Calculations on SrMg$_{2}$As$_{2}$ in P$\bar{3}$m1, #164 with HSE06's gap, shifted by Allen-Heine-Cardona theory (PBEsol) and a learned potential's expansion (of a structure that only it relaxed) yield a computed forbidden energy gap at a temperature of 300 K of 1.86 eV.